[r2SCAN] hexagonal Hf5Si4 in P63/mcm: ρλ along the worst axis = 31.7 ×10⁻¹⁶ Ω m²
[r2SCAN] tetragonal CrMo2B2 in P4/mbm: ρλ along the worst axis = 19.6 ×10⁻¹⁶ Ω m²